Calculated properties

K2TlNpO5 [No. 71]; r2SCAN shifted to the HSE06 gap; zero-frequency electronic refractive index: 1.99; ion-clamped dielectric constant: 3.94; real refractive index (589 nm): 2.06; optical anisotropy Δn in the long-wavelength limit: 0.051; birefringence value (Δn) at λ = 589 nm: 0.068; νd: 17
SrZnInSi2 [No. 44]; N12; heat of formation: -0.12 eV per atom
BaAlSiH [No. 156]; r2SCAN meta-GGA; C11: 132 GPa; C12: 30.5 GPa; C13: 24.4 GPa; C33: 74.2 GPa; C44: 42.4 GPa; C14: -16.1 GPa
BaRh2Ge2 [No. 139]; r2SCAN meta-GGA; single-axis rms displacement u_rms (Ba, 0 K): 0.039 angstrom; single-axis rms displacement u_rms (Rh, 0 K): 0.036 angstrom; single-axis rms displacement u_rms (Ge, 0 K): 0.040 angstrom